Calculated properties

Ga₄Pt₂Sr (space group No. 62) was studied in DFT (r2SCAN), where its worst-axis ρ_0λ equals 43.6 ×10⁻¹⁶ Ω m². PdMgSr₄ (space group No. 15) was studied in DFT (r2SCAN), where its absolute value of eQV_zz/h at the palladium nucleus equals 101 MHz and its highest nuclear quadrupole resonance frequency of palladium equals 27.9 MHz. Within DFT (r2SCAN), In₉Pt₄Mg₁₁ (space group No. 65) is found to have an average partial charge on magnesium by Bader partitioning of 1.55 e, an average partial charge on platinum by Bader partitioning of -2.19 e and an average partial charge on indium by Bader partitioning of -0.92 e. Y2ScZr3N6 (space group C2/m) was studied in DFT (r2SCAN), where its volume-normalized absorption cross section of a small nanosphere in water (400–700 nm) equals 40 μm²/μm³ and its volume-normalized absorption cross section of a small nanosphere in water (700–1350 nm) equals 4.4 μm²/μm³. Within hybrid DFT (HSE06), Zr on Al's site in amorphous LaAlO3 (remark: this method missed its lab check; a learned potential made the glass) is found to have a standard deviation of the vertical 0 → +1 trap level above the valence band edge, taken over sites of 0.36 eV and a standard deviation of the vertical -1 → 0 trap level above the valence band edge, taken over sites of 0.17 eV. Within DFT (r2SCAN), NbSc₂C₂ (space group No. 15) is found to have an E_f of -0.69 eV/atom. Within DFT (r2SCAN), Al₅Zn (space group No. 123) is found to have a zinc 3d density of states at the Fermi energy per eV per zinc atom of 0.013 and an aluminum 3p density of states at the Fermi energy per eV per aluminum atom of 0.24. Na2Ti3Cl8 (space group C2/m) was studied in r2SCAN+U, where its elastic stiffness constant C46 equals -1.7 GPa. In₉YLa₂ (space group No. 123) was studied in DFT (r2SCAN) (remark: metallic, and in good metals electrons carry most of the heat), where its bulk modulus divided by modulus of rigidity equals 1.89, its longitudinal speed of sound equals 3.61 km s⁻¹, its shear wave velocity equals 2.01 km s⁻¹, its mean sound velocity v_m equals 2.24 km s⁻¹, its Debye temperature T_D equals 224 K and its minimum lattice thermal conductivity κ_min equals 0.48 W/m·K. Ti₅Si₂P₂ (space group No. 64) was studied in DFT (r2SCAN), where its average Bader volume of Ti equals 10.4 Å^3, its average Bader volume of Si equals 19.6 Å^3 and its average Bader volume of P equals 21.8 Å^3. PbTl₂GeS₄ (space group No. 14) was studied in r2SCAN + spin-orbit coupling, where its VB spin splitting equals 0.00 meV, its spin-splitting coefficient α_VB equals 0.00 eV Å, its conduction band spin-splitting energy equals 0.00 meV and its linear spin-splitting coefficient of the conduction band equals 0.00 eV Å. N on O's site in PtOF2 (space group Pca21) was studied in DD-RSH-CAM, where its E(0/+1) - E_VBM equals 0.22 eV and its donor ionization energy (0/+1) equals 3.39 eV. Within Boltzmann equation in r2SCAN, Li4Ge3SiO10 (space group P1) is found to have a wave-like tunneling fraction of the lattice thermal conductivity at 300 K from the Boltzmann transport equation with r2SCAN of 3.13 %, a κ_ph anisotropy ratio (max/min, 300 K, r2SCAN-BTE) of 1.43, a worst-direction phonon thermal conductivity k_ph at 300 K (Boltzmann transport, r2SCAN) of 7.93 W/m·K, an average phonon linewidth-to-frequency ratio at 300 K from the Boltzmann transport equation with r2SCAN of 1.52 % and an average lattice thermal conductivity at 300 K (r2SCAN) of 9.4 W/m·K. Within r2SCAN+rVV10, CoCrTe4 (space group P2/m) is found to have an average Bader volume of Co of 12.1 Å^3, an average Bader volume of Cr of 12.0 Å^3 and an average Bader volume of Te of 30.4 Å^3. MgBa₃Sb₂O₉ (space group No. 194) was studied in DFT (PBEsol), where its E_f equals -2.37 eV/atom. Ru₄Ca₂Sr₂SiGe₃ (space group No. 107) (+2.4% isotropic strain within the (001) plane) was studied in DFT (r2SCAN), where its volume equals 22.2 Å³ per atom. Within HSE06 + spin-orbit coupling, electrons in SbOF₃ (space group No. 2) is found to have a Seebeck coefficient α for a doping density of 1e+18/cm³ at 300 K of -446 μV K⁻¹, a Seebeck coefficient α for a doping density of 1e+19/cm³ at 300 K of -252 μV K⁻¹, a Seebeck coefficient α for a doping density of 1e+20/cm³ at 300 K of -92 μV K⁻¹ and a Seebeck coefficient α for a doping density of 1e+21/cm³ at 300 K of -22 μV K⁻¹. Al₂Sr₃N₄ (space group No. 15) was studied in DFT (r2SCAN), where its volume equals 15.2 Å³ per atom. Cd₂Mg₂Te₃S (space group No. 8) was studied in r2SCAN+D3(BJ), where its electron band mass equals 0.18 m₀. Within r2SCAN+rVV10, BaMoO₄(001) (I4₁/a) on La₂Si₂O₇(001) (P2₁/c) is found to have a work of interfacial separation of 1.02 J m-2, a shortest distance across the interface of 2.22 Å and an interface dipole potential of -0.16 eV. Ba2GaTiS5 (space group Cmc21) was studied in r2SCAN+rVV10, where its bulk modulus divided by modulus of rigidity equals 1.79, its longitudinal speed of sound equals 4.56 km s⁻¹, its shear wave velocity equals 2.58 km s⁻¹, its mean sound velocity v_m equals 2.87 km s⁻¹, its Debye temperature T_D equals 295 K and its minimum lattice thermal conductivity κ_min equals 0.65 W/m·K. Within DFT (r2SCAN), TbMgNi (space group Cmcm) is found to have a volume-normalized absorption cross section of a small nanosphere in water (400–700 nm) of 18 μm²/μm³ and a volume-normalized absorption cross section of a small nanosphere in water (700–1350 nm) of 4.4 μm²/μm³. YLa₃P₄ (space group No. 13) was studied in r2SCAN+rVV10, where its yttrium electric field gradient (V_zz) equals -0.07 ×10²¹ V/m² and its asymmetry parameter η of the Y EFG tensor equals 0.51. Pb₂NbO₈Se₂Cl (space group No. 4) was studied in DFT (r2SCAN), where its calculated VBM–CBM gap equals 2.77 eV. When Pb2NbO8Se2Cl (monoclinic) is measured, the band gap is 3.67 eV. N on Se's site in Ge2SeS (space group P21/m) was studied in r2SCAN+rVV10 with HSE06 band edges, where its acceptor ionization energy (-1/0) equals 0.04 eV and its E_CBM - E(-1/0) equals 1.51 eV. Within DFT (r2SCAN), Pt₄BaB (space group No. 191) is found to have an incompressibility of 162 GPa. Within DFT (r2SCAN), a random alloy of Hf5Ge0.75Sn2.25 (space group P63/mcm) is found to have an enthalpy of mixing of 15.5 meV per atom, a mixing enthalpy interaction parameter of 0.220 eV per shared site, a ρ of 11.92 g/cc and a V/V_Vegard − 1 of 0.2 %. Within DFT (r2SCAN), WTiMgBa₃O₉ (space group No. 186) is found to have a calculated VBM–CBM gap of 3.33 eV. Within r2SCAN+U, Ti₂GdNaO₆ (space group No. 26) is found to have a ρ of 5.51 g/cc and an E_compound − E_competing phases of -30 meV per atom. Within r2SCAN with HSE06 band edges, a Si-for-Al substitution (SiAl) in zincblende AlP (space group No. 216) (remark: further charges may be stable) is found to have a N_unpaired (q = +1) of 0.00 and a N_unpaired (q = 0) of 1. Within hybrid DFT (HSE06), Mg2PdO4 (space group Imma) is found to have a high-frequency dielectric constant of 4.58, a n of 2.14, an optical anisotropy Δn of 0.512, a reflectance in the transparent region below the gap of 0.132 and an α_e of 9.91 Å³ per formula unit. Within PET-MAD-S 1.6 (machine-learned potential), Sc₃Se₂S (space group No. 71) is found to have an E_f of -1.93 eV/atom.